formula; symmetry; system; theory; result
GeSSc2Te3; R3m; -; rVV10; lowest optical phonon at the zone centre (negative if imaginary) 33.03 cm⁻¹
As3In5O2S; Pmm2; uniaxially strained by +1.6% along [100]; PET-OMat-S (machine-learned potential); lowest optical phonon at the zone centre (negative if imaginary) 24.56 cm⁻¹
CuLiMgSn; F-43m; -; PBEsol; "lowest optical phonon at the zone centre (negative if imaginary) 129.5 cm⁻¹; electron-phonon coupling constant λ 0.235; electrons' mean free path at 300 K 18.78 nm"
MoN2Ta; Pmm2; -; HSE06; lowest optical phonon at the zone centre (negative if imaginary) 184.7 cm⁻¹